Simulation summary

formula, space group, system, method, result, experimental value
LaK₂S₄Cl, No. 122, -, r2SCAN, theoretical band gap 2.9 eV, -
thallium vanadium chloride Tl₂VCl₅, No. 123, -, r2SCAN+U, volume 29 Å³/atom, -
Sc₃B₅C, No. 38, -, r2SCAN, density 3.84 g/cm³; cohesive energy 6.47 eV/atom; states at Fermi level 0.247 per eV per atom, -
matlockite-type CaClF, -, -, r2SCAN, "electronic permittivity 2.89; lowest optical vibration at Γ 145 cm⁻¹; highest vibration at Γ, with the longitudinal shift 440 cm⁻¹; mean frequency of the polar vibrations 172 cm⁻¹", -
wurtzite GaAs, No. 186, -, r2SCAN+rVV10, density 5.34 g/cm³; energy above competing phases 12 meV/atom; cohesive energy 3.48 eV/atom, "GaAs (F-43m): density 5.32 g/cm³ (semi-insulating), cohesive energy 3.26 eV per atom"
Cs2As2P, Fmmm, -, r2SCAN+rVV10, density 3.93 g/cm³; energy above competing phases 19 meV/atom; cohesive energy 2.83 eV/atom, -
rock-salt LaSe, No. 225, -, "phonons alone in r2SCAN, at 300 K", mean free path of electrons at 300 K in r2SCAN 5.8 nm, -
CaCu3Ge4O12, Im-3, -, r2SCAN, density 6.30 g/cm³; energy above competing phases 42 meV/atom; cohesive energy 4.81 eV/atom, -
thorium nickel hydride ThNi₅H, No. 156, -, r2SCAN, theoretical band gap 0.0 eV, -
TcTiS₂Br₂, No. 2, -, HSE06, theoretical band gap 0.9 eV, -
silver manganese tin sulfide Ag₂MnSnS₄, No. 121, -, PBEsol, lattice constant a 5.563 Å; lattice constant c 11.65 Å; density 4.768 g/cm³; mean distance to the nearest neighbour 2.409 Å; shortest distance from Ag to its first shell of neighbours 2.493 Å; longest distance from Ag to its first shell of neighbours 2.493 Å, "Ag2MnSnS4 (agmantinite, orthorhombic, Pmn21): density 4.574 g/cm³ (natural mineral, from X-ray cell)"
Th-Hg compound Th₂Hg, No. 140, -, linear response in r2SCAN, electron-phonon coupling λ in r2SCAN 0.59, -
GeSSe, -, "2D slab, 180°-twisted bilayer, Se-on-Se stacking", r2SCAN+D3(BJ), binding energy of the two layers 0.296 J/m², -
strontium europium hydride SrEuH₄, No. 11, -, r2SCAN+rVV10, energy of formation -0.7 eV/atom, -
lithium telluride LiTe, No. 194, -, r2SCAN, density 4.31 g/cm³; energy above competing phases 87 meV/atom; cohesive energy 2.73 eV/atom; states at Fermi level 0.34 per eV per atom, -
full-Heusler AlAu₂Sc, -, -, LDA, volume 17 Å³/atom, -